6H-B Ba3NiSb2O9
functional: r²SCAN0
computed bandgap: 3.90 eV

Gd2Sc2Si2C [I4/mmm]
functional: HSE06 hybrid DFT
computed bandgap: 0.00 eV